DFT results

Pb$_{2}$FeWO$_{6}$ [Pnma] | r²SCAN+U+rVV10 | net magnetic moment: 0.00 μB/formula unit
CsScTe$_{2}$ [P6$_{3}$/mmc] | r²SCAN+rVV10 | magnetic moment: 0.00 μB/formula unit
TlTiS$_{2}$ [R$\bar{3}$m] | r2SCAN | total spin moment: 0.00 μB per formula unit
Y$_{2}$Fe$_{12}$As$_{7}$ [P$\bar{6}$] | r2SCAN | total magnetic moment per formula unit: 0.00 μB